Computed values

Crystal; Space group; System; Method; Remark; Result
intermetallic PdPt15Zn4; P4/mmm, No. 123; -; r²SCAN; -; "states at the Fermi level per eV per atom of its element (Pd 4d) 0.62; states at the Fermi level per eV per atom of its element (Pt 5d) 0.85; states at the Fermi level per eV per atom of its element (Zn 3d) 0.014"
intermetallic Hf3Mn2Ga6(0 1 0) surface; Pmmn, No. 59; HfGa4 termination above Ga; r²SCAN; -; work function 4.43 eV
Ga3AlP2Sb2; P3m1, No. 156; on the lattice of Ga3AlAs2Sb2; PBEsol; without LO-TO splitting; highest zone-center phonon frequency 389 cm-1
HfIrAg; Cmcm; on the lattice of HfIrCu; HISS; -; density of states within about 0.2 eV of the Fermi level 0.316 states/eV per atom
indium aluminum arsenide InAl7As8; F-43m, No. 216; -; perturbation theory (r2SCAN); -; electronic permittivity, as AMSET was given it 8.6
intermetallic TiPt8; I4/mmm, No. 139; isolated Cu solute atom; r²SCAN; it replaces Ti; "heat of solution at saturation 0.08 eV; change of volume -2.2 Å³ per solute atom"
CsGdSe4; P4/nbm; -; r2SCAN+rVV10; -; "field gradient Vzz (Cs) -10.0 ×10²¹ V/m²; field gradient's asymmetry (Cs) 0.00; quadrupole coupling size (Cs) 0.833 MHz; highest NQR line (Cs) 0.178 MHz; field gradient Vzz (Gd) 3.26 ×10²¹ V/m²; field gradient's asymmetry (Gd) 0.00"
intermetallic Sc2Ni6Ga; C2/m, No. 12; -; r²SCAN; -; resistivity times mean free path along worst axis 19.3 ×10⁻¹⁶ Ω m²
barium aluminum iridium oxide Ba4AlIr2O10; Cmc2_1, No. 36; -; r²SCAN; -; "mean Bader basin volume (Ba) 22.6 Å³; mean Bader basin volume (Al) 3.4 Å³; mean Bader basin volume (Ir) 11.3 Å³; mean Bader basin volume (O) 13.2 Å³"
SrIrPdGaSn; P4/nmm, No. 129; -; r²SCAN; -; resistivity times mean free path along worst axis 24.6 ×10⁻¹⁶ Ω m²
Hf2Te(100) on top of YPd3(111); -; -; r2SCAN+rVV10; -; "work of separation 2.41 J/m²; shortest distance across 2.66 Å; contact potential -0.10 eV"
iron gallium ruthenium oxide FeGaRuO6; P-31c, No. 163; -; r2SCAN+U; -; "magnetisation 0.38 T; spin polarisation at Fermi level -100 %"
Cs2AgInCl6 double perovskite; Fm-3m; holes; r2SCAN + spin-orbit coupling; -; "Seebeck coefficient at 300 K (doping 1e+18 per cm³) 660 μV/K; Seebeck coefficient at 300 K (doping 1e+19 per cm³) 462 μV/K; Seebeck coefficient at 300 K (doping 1e+20 per cm³) 263 μV/K; Seebeck coefficient at 300 K (doping 1e+21 per cm³) 75 μV/K"
intermetallic La2GaAl3; Fmmm, No. 69; -; r²SCAN; -; "states at the Fermi level per eV per atom of its element (La 5d) 0.95; states at the Fermi level per eV per atom of its element (La 4f) 0.057; states at the Fermi level per eV per atom of its element (Ga 4s) 0.010; states at the Fermi level per eV per atom of its element (Ga 4p) 0.21; states at the Fermi level per eV per atom of its element (Al 3p) 0.25"
intermetallic Ta2NbRu(1 1 0) surface; Fm-3m, No. 225; -; r²SCAN; -; surface energy 2.67 J/m2
cobalt iron oxide Co3FeO8; Cc, No. 9; -; r2SCAN+U; -; "elastic constant (C44) 47.6 GPa; elastic constant (C55) 59.1 GPa; elastic constant (C66) 96.1 GPa; elastic constant (C15) 1.6 GPa; elastic constant (C25) -7.6 GPa; elastic constant (C35) -3.5 GPa"
MoRu3; P-6m2; -; PBEsol+DMFT at 600 K with a fixed double counting; -; magnetic ions' share of the states at the poorer edge of the gap by DMFT, taken as 0 if there is no gap or a wide band sets it 0.00 %
intermetallic V7Co; I4/mmm, No. 139; -; r²SCAN; -; "plasma frequency 4.58 eV; rms Fermi velocity 3.38 ×10⁵ m/s; resistivity times mean free path 8.88 ×10⁻¹⁶ Ω m²; lowest plasma frequency 3.46 eV; highest plasma frequency 5.04 eV; resistivity times mean free path along best axis 7.35 ×10⁻¹⁶ Ω m²"
Ba2Ni(BO3)2; C2/m; at 600 K; r2SCAN+U; -; "lattice thermal conductivity 1.5 W/(m K); isotopically pure lattice thermal conductivity 1.5 W/(m K); lattice thermal conductivity in 100 nm grains 1.4 W/(m K); lattice thermal diffusivity 0.51 mm²/s; isochoric heat capacity 2.93 MJ/(m³ K); heat capacity weighted anharmonic linewidth percent of frequency 6.0"
barium beryllium bromide BaBeBr4; Pnna, No. 52; -; r2SCAN+rVV10; -; "hole mass (along a) 1.3 m_e; hole mass (along b) 2.9 m_e; hole mass (along c) 6.9 m_e"
La6NiIr2Pt; R3; -; r²SCAN; -; "states at Fermi level with spin-orbit coupling 0.73 per eV per atom; cohesive energy with spin-orbit coupling 5.20 eV/atom"
Cu2ZnAsS4; I-42m, No. 121; -; r²SCAN; -; "mean Bader basin volume (Cu) 13.6 Å³; mean Bader basin volume (Zn) 13.2 Å³; mean Bader basin volume (As) 18.3 Å³; mean Bader basin volume (S) 23.9 Å³"
manganocolumbite (manganese niobate); -; -; r2SCAN+U; -; formation energy -2.86 eV/atom
YPS4; P-1; -; r2SCAN+rVV10; -; "vibrational free energy (50 K) 48 meV/atom; vibrational free energy (100 K) 45 meV/atom; vibrational free energy (200 K) 30 meV/atom; vibrational free energy (298 K) 7 meV/atom; vibrational free energy (600 K) -105 meV/atom; vibrational free energy (1000 K) -311 meV/atom"